Within r2SCAN shifted to the HSE06 gap, Cs2Zr(IO3)6 (space group R-3) is found to have a refractive index at 589 nm (across c) of 1.95 and a refractive index at 589 nm (along c) of 2.04.
triclinic Tl2Mn(H2P2O7)2·2H2O (space group No. 2) was studied in r2SCAN+U, where its other spins edge below the valence band top equals 1.52 eV and its other spins edge above the conduction band bottom equals 0.01 eV.
Within r2SCAN, ZrIrP (space group P-62m) is found to have a net magnetic moment of 0.0 μB/atom.
Within HSE06+D3, rhombohedral Zr3S2Se4 (space group No. 146) is found to have a lowest optical phonon at the zone centre (negative if imaginary) of 65.28 cm⁻¹.
rhombohedral Mo3S4 (space group No. 148) was studied in r2SCAN, where its colour CIELAB (L*) equals 70, its colour CIELAB (a*) equals 1, its colour CIELAB (b*) equals -1 and its colour CIELAB (C*) equals 1.
Within HSE06, rhombohedral C18H6Mg3O12 (space group No. 148) is found to have an electronic permittivity of 3.00, a refractive index of 1.73, a birefringence of 0.350, a reflectance below the gap of 0.072 and an electronic polarisability of 35.5 Å³ per formula unit.
Within r2SCAN+U, at the ground state's structure, monoclinic La4Si2O8NF (space group No. 4) is found to have an estimated depth of Ce³⁺'s 5d level below the conduction band of 0.03 eV.
tetragonal MgHgSi2As4 (space group No. 82) (for T = 300 K) was studied in r2SCAN, where its lattice thermal conductivity (a) equals 3.7 W/(m K), its lattice thermal conductivity (b) equals 3.7 W/(m K) and its lattice thermal conductivity (c) equals 3.2 W/(m K).
orthorhombic C8H8Cl4N4Zn (space group No. 63) was studied in r2SCAN+rVV10, where its bulk modulus equals 20 GPa.
A (10-10)-oriented surface of hexagonal ScPtSn (space group No. 190) (top layer Sc, then Sc and 2 Pt) was studied in r2SCAN, where its surface energy equals 1.4 J/m2.
Within r2SCAN+U, triclinic TiV(PO4)2 (space group No. 1) is found to have an elastic constant (C44) of 64.6 GPa, an elastic constant (C55) of 63.2 GPa, an elastic constant (C66) of 59.8 GPa, an elastic constant (C14) of -7.1 GPa, an elastic constant (C15) of -8.6 GPa and an elastic constant (C16) of -9.5 GPa.
Within rev-vdW-DF2, monoclinic HfSe3 (space group No. 11) (-3% (001) biaxial strain, out-of-plane dimension fixed) is found to have a density of states within about 0.2 eV of the Fermi level of 0.234 states/eV per atom, an energy relative to the unstrained cell of 17.42 meV/atom and a mean in-plane stress, positive in tension of -4.127 GPa.
Within r2SCAN, orthorhombic Cs2Li3GaO4 (space group No. 72) is found to have a gap slope with pressure of 109 meV/GPa, a calculated gap slope with log volume of -5.49 eV, a calculated least direct gap slope with log volume of -4.70 eV and a hydrostatic bulk modulus of 50.6 GPa.
Within r2SCAN+U, orthorhombic ScCrO4 (space group No. 70) is found to have a nearest neighbours (Cr–O) of 1.69 Å and a nearest neighbours (Sc–O) of 2.14 Å.
Within HSE06, cubic CdZn3S4 (space group No. 215) is found to have a net magnetic moment of 0.0 μB/atom.
trigonal Zr3TaGa2N2 (space group No. 156) was studied in r2SCAN, where its volume equals 15 Å³/atom.
Within r2SCAN, orthorhombic Sr2AgZn3 (space group No. 69) is found to have a plasma frequency of 4.84 eV, a rms Fermi velocity of 5.98 ×10⁵ m/s, a resistivity times mean free path of 14.0 ×10⁻¹⁶ Ω m², a lowest plasma frequency of 4.25 eV, a highest plasma frequency of 5.11 eV and a resistivity times mean free path along best axis of 12.6 ×10⁻¹⁶ Ω m².
Within r2SCAN+rVV10, the cubic magnesium oxide (100)/hexagonal molybdenum ditelluride (0001) interface is found to have a work of separation of 0.42 J/m², a shortest distance across of 3.25 Å and an interface dipole of -0.01 eV.
Within r2SCAN, orthorhombic HfTiAu6 (space group No. 25) is found to have a magnetisation of 0.033 T and a spin polarisation at Fermi level of -10 %.
Within WC, CaMgHg2Al2 (space group P-3m1) is found to have a density of states within about 0.2 eV of the Fermi level of 0.345 states/eV per atom.
Within r2SCAN, monoclinic Cr2ZrS4 (space group No. 12) is found to have a mean on site force constant (Cr) of 144 N/m, a mean on site force constant (Zr) of 143 N/m and a mean on site force constant (S) of 126 N/m.
Within PBEsol, cubic Ba2FeTaO6 (space group No. 225) (parallel (FM) spin order) is found to have a largest spin moment on one atom of 3.985 μB.
orthorhombic ZrO2 (space group No. 62) was studied in r2SCAN, where its electron Frohlich coupling equals 2.14, its electron polaron binding equals 178 meV, its electron polaron mass equals 1.7 m_e, its hole Frohlich coupling equals 2.85, its hole polaron binding equals 243 meV and its hole polaron mass equals 4.0 m_e.
orthorhombic Hf3Zr3Sn2 (space group No. 47) was studied in r2SCAN, where its electrons per atom (filled shells, Sn 5p) equals 3.1 and its band centre from the Fermi level (filled shells, Sn 5p) equals -3.21 eV.